Compound, Space group, Method, Remark, Heat of formation [eV per atom], experiment
CsBa20O20, Fmmm, r²SCAN+rVV10, -, -2.7, -
Ba2InO3F, P4/nmm, r2SCAN, -, -2.8, -
Sr2CaAu, Cmcm, r2SCAN, -, -0.4, -
Ir2CuGa2, P4/mbm, r2SCAN, -, -0.3, -
FeCo2Al8, Immm, r2SCAN, -, -0.3, -
SnMo3S2Se4Te2, P3m1, r²SCAN+D3(BJ), doubtful: it includes the strain energy of another functional's geometry, -0.6, -
SmHIBr, R3m, r²SCAN+rVV10, -, -1.6, -
SrAl2O4, P21, r2SCAN, -, -3.3, formation enthalpy = -554.98 kcal/mol (298 K)